{"compound": "tetragonal GaZn3Cu4Ca2", "space_group": "P-4m2, tetragonal", "method": "r2SCAN meta-GGA", "Re(ε) at 633 nm": -20, "imaginary part of the relative permittivity at 633 nm": 10}
{"compound": "tetragonal Au2Nb5", "space_group": "I4/mmm, tetragonal", "method": "r2SCAN meta-GGA", "Re(ε) at 633 nm": 0.06, "imaginary part of the relative permittivity at 633 nm": 26}
{"compound": "WFeRh2", "space_group": "I4/mmm", "method": "r2SCAN meta-GGA", "Re(ε) at 633 nm": 9.4, "imaginary part of the relative permittivity at 633 nm": 40}
{"compound": "tetragonal Cu6La2P5", "space_group": "I4/mmm, tetragonal", "method": "r2SCAN meta-GGA", "Re(ε) at 633 nm": 1.4, "imaginary part of the relative permittivity at 633 nm": 8.9}
{"compound": "CoNi8", "space_group": "I4/mmm", "method": "r2SCAN meta-GGA", "Re(ε) at 633 nm": -13, "imaginary part of the relative permittivity at 633 nm": 23}
{"compound": "orthorhombic GaIn2Mg8", "space_group": "Immm, orthorhombic", "method": "r2SCAN meta-GGA", "Re(ε) at 633 nm": -28, "imaginary part of the relative permittivity at 633 nm": 40}
{"compound": "orthorhombic Sn2LaSb2", "space_group": "Cmcm, orthorhombic", "method": "r²SCAN+rVV10", "Re(ε) at 633 nm": -4.9, "imaginary part of the relative permittivity at 633 nm": 26}
{"compound": "orthorhombic Ru2ScB3", "space_group": "Cmcm, orthorhombic", "method": "r2SCAN meta-GGA", "Re(ε) at 633 nm": 20, "imaginary part of the relative permittivity at 633 nm": 22}
{"compound": "cubic SnMnNb6", "space_group": "Pm-3, cubic", "method": "r2SCAN meta-GGA", "Re(ε) at 633 nm": -9.5, "imaginary part of the relative permittivity at 633 nm": 30}
{"compound": "cubic AuRhSr2Ba6", "space_group": "Fm-3m, cubic", "method": "r2SCAN meta-GGA", "Re(ε) at 633 nm": -5.2, "imaginary part of the relative permittivity at 633 nm": 8.7}
{"compound": "hexagonal Al3MnCa3Si2", "space_group": "P-62m, hexagonal", "method": "r2SCAN meta-GGA", "Re(ε) at 633 nm": 7.8, "imaginary part of the relative permittivity at 633 nm": 18}
{"compound": "monoclinic CuPd2Mg8", "space_group": "C2/m, monoclinic", "method": "r2SCAN meta-GGA", "Re(ε) at 633 nm": -20, "imaginary part of the relative permittivity at 633 nm": 13}
{"compound": "rhombohedral Pt7Sr3B2", "space_group": "R-3m, rhombohedral", "method": "r2SCAN meta-GGA", "Re(ε) at 633 nm": -7.2, "imaginary part of the relative permittivity at 633 nm": 16}
{"compound": "orthorhombic Al4NiCoY2", "space_group": "Amm2, orthorhombic", "method": "r2SCAN meta-GGA", "Re(ε) at 633 nm": 0.84, "imaginary part of the relative permittivity at 633 nm": 19}
{"compound": "monoclinic Ga2Au6Sb", "space_group": "C2/m, monoclinic", "method": "r2SCAN meta-GGA", "Re(ε) at 633 nm": -23, "imaginary part of the relative permittivity at 633 nm": 22}
{"compound": "monoclinic InPd2Y4Ge4", "space_group": "C2/m, monoclinic", "method": "r2SCAN meta-GGA", "Re(ε) at 633 nm": 5.6, "imaginary part of the relative permittivity at 633 nm": 23}